First-principles data

We ran r²SCAN+rVV10 shifted to the HSE06 gap on C₄H₁₂B₁₀O₄ (space group P1̄) and found that its refractive index at 589 nm (at 44° from c) is 1.68, its refractive index at 589 nm (at 56° from c) is 1.74 and its refractive index at 589 nm (at 23° from b) is 1.79.

We ran r²SCAN+rVV10 shifted to the HSE06 gap on C₉H₁₁N₃O₂ (space group Cc) and found that its refractive index at 589 nm (nearly perpendicular to the bc plane) is 1.55, its refractive index at 589 nm (at 5° from c) is 1.97 and its refractive index at 589 nm (along b) is 2.00.

We ran r²SCAN+U shifted to the HSE06 gap on CaO₁₂P₃TiW (space group Cc) and found that its refractive index at 589 nm (along b) is 1.85, its refractive index at 589 nm (at 14° from a) is 1.89 and its refractive index at 589 nm (at 20° from c) is 1.96.

When BiCaNaO₃ (space group C2/c) is calculated with r²SCAN shifted to the HSE06 gap, the refractive index at 589 nm (at 29° from a) is 2.28, the refractive index at 589 nm (along b) is 2.45 and the refractive index at 589 nm (at 50° from c) is 2.47.

When Ca2SiO4 (P21/c) is measured, the refractive index is 1.715 (β (larnite), at 589 nm). We ran r²SCAN shifted to the HSE06 gap on beta-C2S and found that its refractive index at 589 nm (at 13° from c) is 1.74, its refractive index at 589 nm (at 14° from a) is 1.74 and its refractive index at 589 nm (along b) is 1.76.

When Ca₄Mn₂O₇ (space group Cmce) is calculated with r²SCAN+U shifted to the HSE06 gap, the refractive index at 589 nm (along a) is 2.09, the refractive index at 589 nm (along b) is 2.04 and the refractive index at 589 nm (along c) is 2.00.

When AuBiK₂ (space group Cmcm) is calculated with r²SCAN+rVV10 shifted to the HSE06 gap, the refractive index at 589 nm (along a) is 3.12, the refractive index at 589 nm (along b) is 5.55 and the refractive index at 589 nm (along c) is 4.72.

We ran r²SCAN+U shifted to the HSE06 gap on Fe₃Li₃O₈ (space group C2/m) and found that its refractive index at 589 nm (nearly perpendicular to the ab plane) is 2.67, its refractive index at 589 nm (at 4° from a) is 3.39 and its refractive index at 589 nm (along b) is 3.44.

We ran r²SCAN shifted to the HSE06 gap on Ba₂Cu₃F₂O₄ (space group I4/mmm) and found that its refractive index at 589 nm (across c) is 2.27 and its refractive index at 589 nm (along c) is 1.76.

We ran r²SCAN shifted to the HSE06 gap on LaO₆RuSr₂ (space group P2₁/c) and found that its refractive index at 589 nm (at 18° from a) is 2.29, its refractive index at 589 nm (along b) is 2.31 and its refractive index at 589 nm (at 17° from c) is 2.33.

We ran r²SCAN shifted to the HSE06 gap on GaNd₃NiS₇ (space group P6₃) and found that its refractive index at 589 nm (across c) is 2.60 and its refractive index at 589 nm (along c) is 2.65.

We ran r²SCAN shifted to the HSE06 gap on FO₄RbS (space group P1̄) and found that its refractive index at 589 nm (at 34° from a) is 1.51, its refractive index at 589 nm (at 18° from b) is 1.51 and its refractive index at 589 nm (at 58° from c) is 1.68.

We ran r²SCAN+rVV10 shifted to the HSE06 gap on Cs2MgBr4 (space group P21/m) and found that its refractive index at 589 nm (along b) is 1.70, its refractive index at 589 nm (nearly perpendicular to the bc plane) is 1.71 and its refractive index at 589 nm (at 5° from c) is 1.71.

We ran r²SCAN+rVV10 shifted to the HSE06 gap on GeN2Br2 (space group C2/m) and found that its refractive index at 589 nm (nearly perpendicular to the ab plane) is 2.14, its refractive index at 589 nm (along b) is 2.25 and its refractive index at 589 nm (at 9° from a) is 2.28.

We ran r²SCAN+rVV10 shifted to the HSE06 gap on C7H6AgF3N4O3S (space group P21) and found that its refractive index at 589 nm (along b) is 1.56, its refractive index at 589 nm (at 22° from a) is 1.77 and its refractive index at 589 nm (at 22° from c) is 1.86.

When AmNaO₄P (space group P3m1) is calculated with r²SCAN shifted to the HSE06 gap, the refractive index at 589 nm (across c) is 1.88 and the refractive index at 589 nm (along c) is 1.91.

We ran r²SCAN+rVV10 shifted to the HSE06 gap on Rb3YU2Te6 (space group C2/m) and found that its refractive index at 589 nm (along b) is 2.19, its refractive index at 589 nm (along a) is 2.19 and its refractive index at 589 nm (perpendicular to the ab plane) is 2.32.

When CaO₁₂P₄Tl₂ (space group I4̄) is calculated with r²SCAN shifted to the HSE06 gap, the refractive index at 589 nm (across c) is 1.74 and the refractive index at 589 nm (along c) is 1.80.

We ran r²SCAN+rVV10 shifted to the HSE06 gap on F₆NO₂Ru (space group Cmmm) and found that its refractive index at 589 nm (along a) is 1.93, its refractive index at 589 nm (along b) is 1.66 and its refractive index at 589 nm (along c) is 1.69.

We ran r²SCAN+rVV10 shifted to the HSE06 gap on C₆H₂₀Br₂N₂O₂ (space group P1̄) and found that its refractive index at 589 nm (at 39° from b) is 1.64, its refractive index at 589 nm (at 19° from c) is 1.67 and its refractive index at 589 nm (at 39° from a) is 1.68.

When C₁₉H₁₄N₄OS (space group P1̄) is calculated with r²SCAN+rVV10 shifted to the HSE06 gap, the refractive index at 589 nm (at 43° from b) is 1.60, the refractive index at 589 nm (at 20° from c) is 2.20 and the refractive index at 589 nm (at 48° from b) is 2.25.

When silver pyrosulfate (space group P1̄) is calculated with r²SCAN shifted to the HSE06 gap, the refractive index at 589 nm (at 49° from c) is 1.75, the refractive index at 589 nm (at 30° from a) is 1.75 and the refractive index at 589 nm (at 15° from b) is 1.76.

We ran r²SCAN+U shifted to the HSE06 gap on CrF₆Nb (space group P1̄) and found that its refractive index at 589 nm (at 42° from a) is 1.59, its refractive index at 589 nm (at 43° from c) is 1.69 and its refractive index at 589 nm (nearly perpendicular to the ac plane) is 1.95.

When HO₃PTl (space group P2₁/c) is calculated with r²SCAN shifted to the HSE06 gap, the refractive index at 589 nm (at 45° from c) is 1.85, the refractive index at 589 nm (along b) is 1.85 and the refractive index at 589 nm (at 40° from a) is 1.86.

When MgCrP2O7 (space group C2) is calculated with r²SCAN+U shifted to the HSE06 gap, the refractive index at 589 nm (at 33° from a) is 1.64, the refractive index at 589 nm (at 48° from c) is 1.66 and the refractive index at 589 nm (along b) is 1.67.

We ran r²SCAN shifted to the HSE06 gap on cadmium orthoborate (space group P1̄) and found that its refractive index at 589 nm (at 34° from b) is 1.78, its refractive index at 589 nm (at 44° from c) is 1.84 and its refractive index at 589 nm (at 42° from a) is 1.87.

When C₁₀H₆N₂O₄ (space group C2/c) is calculated with r²SCAN+rVV10 shifted to the HSE06 gap, the refractive index at 589 nm (at 14° from c) is 1.63, the refractive index at 589 nm (at 32° from a) is 2.03 and the refractive index at 589 nm (along b) is 2.12.

We ran r²SCAN shifted to the HSE06 gap on Cs2Rb3IO6 (space group C2/m) and found that its refractive index at 589 nm (nearly perpendicular to the bc plane) is 1.75, its refractive index at 589 nm (along b) is 1.77 and its refractive index at 589 nm (at 6° from c) is 1.78.

We ran r²SCAN+rVV10 shifted to the HSE06 gap on C₁₃H₂₁Cl₂FN₂Pd (space group P1̄) and found that its refractive index at 589 nm (at 45° from b) is 1.62, its refractive index at 589 nm (at 39° from a) is 1.82 and its refractive index at 589 nm (at 42° from c) is 1.84.

When Rb2GeBr5Cl (space group I4mm) is calculated with r²SCAN+rVV10 shifted to the HSE06 gap, the refractive index at 589 nm (across c) is 2.04 and the refractive index at 589 nm (along c) is 2.01.

When TlCuZrSeS2 (space group Cmcm) is calculated with r²SCAN shifted to the HSE06 gap, the refractive index at 589 nm (along a) is 3.35, the refractive index at 589 nm (along b) is 3.09 and the refractive index at 589 nm (along c) is 4.07.

We ran r²SCAN+rVV10 shifted to the HSE06 gap on Cu2WS4 (space group P-42m) and found that its refractive index at 589 nm (across c) is 2.93 and its refractive index at 589 nm (along c) is 2.57.